r²SCAN predicts that La5RhZn4 (space group P4/mmm) has an interband ε2 (3 eV) of 8.8 and an interband ε2 (5 eV) of 7.1. r²SCAN predicts that rhombohedral In3O3N (space group R-3m) (T = 600 K) has a cubic forces at classical thermal displacements percent of harmonic of 25, a four phonon percent of heat carrying phonons scattering of 11 and a tunnelling percent of conductivity of 5. r²SCAN, against HSE06's band edges gives As_Te in rhombohedral CdZnTe2 (space group R3m) a defect's acceptor level, above the valence-band top of 0.10 eV and a defect's deepest level, from the nearer band edge of 0.10 eV. HSE06 gives monoclinic Fe2Pd6Ag (space group C2/m) (remark: doubtful: it includes the strain energy of another functional's geometry) a formation energy of -0.29 eV/atom.